Simulation summary

Tl2MnBr3F in Immm by r2SCAN+U+rVV10 → electron density-of-states effective mass 1.1 m0, effective density of states in the conduction band at room temperature 3e+19 cm⁻³, separation between the lowest conduction band and the next one of the same spin 0.81 eV, m_h* 0.67 m0, hole DOS effective mass 1.1 m0, N_V (300 K) 3.1e+19 cm⁻³
Y3In2Ga3O12 in Ia-3d by r2SCAN → electron density-of-states effective mass 0.34 m0, effective density of states in the conduction band at room temperature 5e+18 cm⁻³, CB1–CB2 separation 1.42 eV, m_h* 4.8 m0, hole DOS effective mass 7.4 m0, N_V (300 K) 5e+20 cm⁻³
Rb2AgSbS4 in P21/c by r2SCAN+rVV10 → electron density-of-states effective mass 0.46 m0, effective density of states in the conduction band at room temperature 7.9e+18 cm⁻³, CB1–CB2 separation 0.19 eV, m_h* 2.9 m0, hole DOS effective mass 3.5 m0, N_V (300 K) 1.6e+20 cm⁻³
KBeAmF6 in P21/m by r2SCAN → electron density-of-states effective mass 34 m0, effective density of states in the conduction band at room temperature 5e+21 cm⁻³, separation between the lowest conduction band and the next one of the same spin 2.63 eV, energy offset ΔE to the next same-spin valence band 0.01 eV